| crystal | symmetry | functional | result |
|---|---|---|---|
| yttrium scandium niobium germanide (YScNb$_{2}$Ge$_{2}$) | P4mm | r2SCAN | plasma frequency 3.50 eV; rms Fermi velocity 5.19 ×10⁵ m/s; resistivity times mean free path 22.8 ×10⁻¹⁶ Ω m²; lowest plasma frequency 2.37 eV; highest plasma frequency 3.95 eV; resistivity times mean free path along best axis 18.9 ×10⁻¹⁶ Ω m² |
| Ni$_{5}$Rh$_{4}$ intermetallic | I4/mmm | r2SCAN | plasma frequency 5.15 eV; rms Fermi velocity 3.77 ×10⁵ m/s; resistivity times mean free path 9.04 ×10⁻¹⁶ Ω m²; lowest plasma frequency 4.94 eV; highest plasma frequency 5.54 eV; resistivity times mean free path along best axis 7.53 ×10⁻¹⁶ Ω m² |
| yttrium cobalt telluride (Y$_{2}$Co$_{2}$Te) | P6$_{3}$/mmc | r2SCAN | plasma frequency 2.20 eV; rms Fermi velocity 3.15 ×10⁵ m/s; resistivity times mean free path 36.1 ×10⁻¹⁶ Ω m²; lowest plasma frequency 0.37 eV; highest plasma frequency 2.69 eV; resistivity times mean free path along best axis 24.5 ×10⁻¹⁶ Ω m² |
| SrPd4Ga2Al | R-3m | r2SCAN | plasma frequency 5.65 eV; rms Fermi velocity 6.98 ×10⁵ m/s; resistivity times mean free path 11.8 ×10⁻¹⁶ Ω m²; lowest plasma frequency 3.82 eV; highest plasma frequency 6.37 eV; resistivity times mean free path along best axis 9.16 ×10⁻¹⁶ Ω m² |
| scandium nickel phosphide (ScNi$_{5}$P) | P4/mmm | r2SCAN | plasma frequency 2.84 eV; rms Fermi velocity 3.57 ×10⁵ m/s; resistivity times mean free path 25.9 ×10⁻¹⁶ Ω m²; lowest plasma frequency 2.68 eV; highest plasma frequency 3.13 eV; resistivity times mean free path along best axis 21.4 ×10⁻¹⁶ Ω m² |
| Ca5Sn3O | I4/mcm | r2SCAN | plasma frequency 1.99 eV; rms Fermi velocity 3.10 ×10⁵ m/s; resistivity times mean free path 42.1 ×10⁻¹⁶ Ω m²; lowest plasma frequency 1.67 eV; highest plasma frequency 2.52 eV; resistivity times mean free path along best axis 27.4 ×10⁻¹⁶ Ω m² |
| ordered Mg$_{4}$In$_{0.5}$Ga$_{2.5}$ | I-4 | r2SCAN | plasma frequency 4.70 eV; rms Fermi velocity 6.48 ×10⁵ m/s; resistivity times mean free path 16.4 ×10⁻¹⁶ Ω m²; lowest plasma frequency 4.47 eV; highest plasma frequency 5.13 eV; resistivity times mean free path along best axis 15.5 ×10⁻¹⁶ Ω m² |
| barium bismuth indium oxide (Ba$_{4}$Bi$_{3}$InO$_{12}$) | Im-3m | r2SCAN | plasma frequency 2.17 eV; rms Fermi velocity 5.55 ×10⁵ m/s; resistivity times mean free path 61.4 ×10⁻¹⁶ Ω m² |
| BaAuIn$_{2}$Sn intermetallic | I4mm | r2SCAN | plasma frequency 4.46 eV; rms Fermi velocity 8.09 ×10⁵ m/s; resistivity times mean free path 21.4 ×10⁻¹⁶ Ω m²; lowest plasma frequency 3.30 eV; highest plasma frequency 4.94 eV; resistivity times mean free path along best axis 17.6 ×10⁻¹⁶ Ω m² |
| Ca$_{11}$Au$_{4}$Sn$_{9}$ intermetallic | Cmmm | r2SCAN | plasma frequency 3.74 eV; rms Fermi velocity 6.32 ×10⁵ m/s; resistivity times mean free path 24.0 ×10⁻¹⁶ Ω m²; lowest plasma frequency 1.74 eV; highest plasma frequency 5.92 eV; resistivity times mean free path along best axis 10.5 ×10⁻¹⁶ Ω m² |
| Co$_{2}$Ni$_{5}$Pt$_{2}$ intermetallic | C2/m | r2SCAN | plasma frequency 5.23 eV; rms Fermi velocity 3.62 ×10⁵ m/s; resistivity times mean free path 9.01 ×10⁻¹⁶ Ω m²; lowest plasma frequency 4.95 eV; highest plasma frequency 5.75 eV; resistivity times mean free path along best axis 7.81 ×10⁻¹⁶ Ω m² |
| VAl$_{14}$ intermetallic | P4$_{2}$/mnm | r2SCAN | plasma frequency 4.36 eV; rms Fermi velocity 5.33 ×10⁵ m/s; resistivity times mean free path 15.2 ×10⁻¹⁶ Ω m²; lowest plasma frequency 3.94 eV; highest plasma frequency 5.11 eV; resistivity times mean free path along best axis 11.0 ×10⁻¹⁶ Ω m² |
| MgIn | R-3m | r2SCAN | plasma frequency 8.56 eV; rms Fermi velocity 13.7 ×10⁵ m/s; resistivity times mean free path 9.51 ×10⁻¹⁶ Ω m²; lowest plasma frequency 7.37 eV; highest plasma frequency 9.10 eV; resistivity times mean free path along best axis 8.79 ×10⁻¹⁶ Ω m² |
| Ca4RuIr2 | C2/m | r2SCAN | plasma frequency 3.72 eV; rms Fermi velocity 6.43 ×10⁵ m/s; resistivity times mean free path 25.3 ×10⁻¹⁶ Ω m²; lowest plasma frequency 1.73 eV; highest plasma frequency 5.95 eV; resistivity times mean free path along best axis 10.5 ×10⁻¹⁶ Ω m² |
| Sr$_{4}$Mg$_{3}$In intermetallic | P4/mmm | r2SCAN | plasma frequency 4.08 eV; rms Fermi velocity 5.41 ×10⁵ m/s; resistivity times mean free path 17.4 ×10⁻¹⁶ Ω m²; lowest plasma frequency 3.69 eV; highest plasma frequency 4.26 eV; resistivity times mean free path along best axis 16.0 ×10⁻¹⁶ Ω m² |
| CrPd6Cu | P4/mmm | r2SCAN | plasma frequency 3.71 eV; rms Fermi velocity 2.56 ×10⁵ m/s; resistivity times mean free path 10.8 ×10⁻¹⁶ Ω m²; lowest plasma frequency 3.27 eV; highest plasma frequency 3.91 eV; resistivity times mean free path along best axis 10.2 ×10⁻¹⁶ Ω m² |
| calcium aluminum germanide (Ca$_{2}$AlGe$_{3}$) | Pnma | r2SCAN | plasma frequency 2.25 eV; rms Fermi velocity 4.90 ×10⁵ m/s; resistivity times mean free path 51.5 ×10⁻¹⁶ Ω m²; lowest plasma frequency 0.88 eV; highest plasma frequency 3.28 eV; resistivity times mean free path along best axis 24.7 ×10⁻¹⁶ Ω m² |
| barium mercury fluoride (BaHg$_{4}$F$_{12}$) | Im-3m | r2SCAN | plasma frequency 2.63 eV; rms Fermi velocity 4.22 ×10⁵ m/s; resistivity times mean free path 30.3 ×10⁻¹⁶ Ω m² |
| Y$_{5}$Mg$_{4}$Ga intermetallic | P4/mmm | r2SCAN | plasma frequency 2.67 eV; rms Fermi velocity 3.28 ×10⁵ m/s; resistivity times mean free path 25.0 ×10⁻¹⁶ Ω m²; lowest plasma frequency 2.21 eV; highest plasma frequency 2.88 eV; resistivity times mean free path along best axis 21.3 ×10⁻¹⁶ Ω m² |
| MgIn$_{12}$Bi$_{6}$ intermetallic | R-3m | r²SCAN+rVV10 | plasma frequency 4.27 eV; rms Fermi velocity 6.30 ×10⁵ m/s; resistivity times mean free path 18.9 ×10⁻¹⁶ Ω m²; lowest plasma frequency 3.89 eV; highest plasma frequency 4.45 eV; resistivity times mean free path along best axis 17.6 ×10⁻¹⁶ Ω m² |
| Y$_{4}$SnGeTe$_{2}$ | I-4m2 | r²SCAN+rVV10 | plasma frequency 1.70 eV; rms Fermi velocity 5.04 ×10⁵ m/s; resistivity times mean free path 89.6 ×10⁻¹⁶ Ω m²; lowest plasma frequency 1.61 eV; highest plasma frequency 1.88 eV; resistivity times mean free path along best axis 72.1 ×10⁻¹⁶ Ω m² |
| cobalt aluminum silicide (Co$_{6}$Al$_{5}$Si) | Cmmm | r2SCAN | plasma frequency 4.55 eV; rms Fermi velocity 6.33 ×10⁵ m/s; resistivity times mean free path 15.6 ×10⁻¹⁶ Ω m²; lowest plasma frequency 3.16 eV; highest plasma frequency 5.16 eV; resistivity times mean free path along best axis 11.7 ×10⁻¹⁶ Ω m² |
| TiRh$_{4}$Al$_{3}$ intermetallic | P4/mmm | r2SCAN | plasma frequency 4.01 eV; rms Fermi velocity 4.02 ×10⁵ m/s; resistivity times mean free path 14.0 ×10⁻¹⁶ Ω m² |
| CaAg$_{3}$Zn$_{8}$ intermetallic | P3m1 | r2SCAN | plasma frequency 4.25 eV; rms Fermi velocity 6.94 ×10⁵ m/s; resistivity times mean free path 20.4 ×10⁻¹⁶ Ω m²; lowest plasma frequency 4.08 eV; highest plasma frequency 4.55 eV; resistivity times mean free path along best axis 18.1 ×10⁻¹⁶ Ω m² |